Simulation summary

silver(I) bromide (AgBr) (space group Fm-3m) was studied in PET-OMat-S (machine-learned potential), where its volume of the unit cell equals 199.0 Å³ and its number of atoms in the cell equals 8.